First-principles data

Q: What does r2SCAN+rVV10 with HSE06 band edges give for Pd on Ta's site in Ta2PdS6 (space group C2/m) (in the growth that favours it most)?
A: The formation energy in the +1 charge state with the Fermi level at the valence band maximum is 2.38 eV, the formation energy in the 0 charge state with the Fermi level at the valence band maximum is 1.86 eV, the formation energy in the -1 charge state with the Fermi level at the valence band maximum is 2.01 eV and the formation energy in the -2 charge state with the Fermi level at the valence band maximum is 3.00 eV.

Task: estimate the r2SCAN+rVV10 with HSE06 band edges result for 1L ZrSe2 in contact with NiAl(110) (remark: this method failed a lab check: a barrier's change between two contacts, against spectra).
Answer: Schottky barrier to the conduction band 0.267 eV and Schottky barrier to the valence band 0.776 eV

Q: What does r2SCAN give for HoScO3 (space group Pnma) (remark: 4f levels left out)?
A: The ΔE_hull is 21 meV/atom and the density is 7.08 g/cm3.

Q: What does r2SCAN give for LiCaAlF6 (space group P-31c) (evaluated at temperature T = 300 K)?
A: The lattice thermal conductivity is 4.6 W/mK, the isotopically pure κ_ph is 4.6 W/mK, the lattice thermal conductivity κ_L for 100 nm grains is 3.6 W/mK, the phonon thermal diffusivity D_ph is 1.6 mm²/s, the heat capacity at constant volume (C_v) is 2.86 MJ/(m³ K) and the mode-heat-capacity-weighted average anharmonic linewidth as a percentage of frequency is 3.7.
As measured, it has a thermal conductivity of 5.5 W/(m K) (single crystal).

Task: estimate the SG4 result for Y6CAs2S3 (space group C2/m) (lattice fixed to that of Y6CP2S3).
Answer: N(E) within ~0.4 eV of E_F 0.244 states/eV per atom

Task: estimate the r2SCAN+rVV10 result for C22H10Br2F4 (space group P-1).
Answer: pressure coefficient of the band gap dE_g/dP -74.7 meV/GPa, theoretical band-gap deformation potential dE_g/d ln V 0.84 eV, theoretical volume deformation potential of the minimum direct band gap 0.84 eV and bulk modulus 11.2 GPa

Task: estimate the r2SCAN+rVV10 result for Rb2Y2UTe6 (space group C2/m).
Answer: electron effective mass along a 3.1 m₀ and m_e*[010] 3.8 m₀

Q: What does r2SCAN give for Bi2MgO4 (space group C2/m)?
A: The electron effective mass m_n* (density of states) is 0.54 m₀, the effective DOS N_c (T = 300 K) is 1e+19 cm⁻³, the energy separation to the next conduction band is 1.88 eV, the hole effective mass is 1.7 m₀, the valence-band density-of-states effective mass is 3.0 m₀ and the 300 K effective density of valence-band states N_V is 1.3e+20 cm⁻³.

Q: What does r2SCAN give for FeIrAl2 (space group P4/mmm)?
A: The total magnetic moment per atom is 0.00 μB/atom.

Task: estimate the r2SCAN+U result for Ra2YV3O8 (space group Cmmm).
Answer: hole mass along the a-axis 1.9 m₀, hole mass along the b-axis 3.1 m₀ and c-axis hole mass m_h,c 9.4 m₀

Q: What does r2SCAN with HSE06 band edges give for Mo on Ta's site in Ta2O5 (space group Cm) (site 2a at 0.48 0 0.45, in the growth that favours it most) (remark: further charges may be stable)?
A: The midgap formation energy is 2.36 eV.

Q: What does r2SCAN+rVV10 give for the (10-10) facet of Y6FeSb2 (space group P-62m) (Y termination above Sb and Y)?
A: The μ_loc (topmost Fe atoms) is 2.69 μB.